DFT results

| Crystal | Symmetry | Method | Lowest zone-center optical phonon frequency (negative if imaginary) [cm^-1] |
|---|---|---|---|
| Zn<sub>4</sub>GaSn | Pmmm | GGA-PBEsol | 33.86 |